Computed values

According to BEEF-vdW, hexagonal Nb4InSiC2 (P-6m2, hexagonal) has a unit cell volume of 120.0 Å³, a number of atoms in the cell of 8 and a volume per atom of 15.00 Å³. According to PBE+D3(BJ), cubic Ca3CdF8 (Pm-3m, cubic) has a volume of the conventional unit cell (Z = 1) of 163.3 Å³ and a volume per atom of 13.61 Å³. At the MACE-MPA-0 (machine-learned potential) level, orthorhombic AgCd2AlTe4 (Pmm2, orthorhombic) shows a volume of the unit cell (8 atoms) of 276.6 Å³. At the r2SCAN+U level, Hf2TiO5 (Pbca) shows a unit cell volume (Z = 8) of 768.0 Å³ and a volume per atom of 12.00 Å³. According to PBE+D3(BJ), rhombohedral TiSSe (R3m, rhombohedral) has a unit cell volume (hexagonal axes, 9 atoms) of 177.6 Å³. At the r2SCAN+rVV10 level, cubic PtSbS (P213, cubic) shows a cell volume of 240.2 Å³, a number of formula units Z of 4 and a volume per atom of 20.02 Å³. At the r²SCAN level, monoclinic Al5P2As2Sb (Cm, monoclinic) shows a conventional cell volume of 461.1 Å³ and a number of formula units Z of 2. According to vdW-DF-cx, HPTe3 (R-3) has a volume of the unit cell (hexagonal axes, 30 atoms) of 678.9 Å³ and a volume per atom of 22.63 Å³.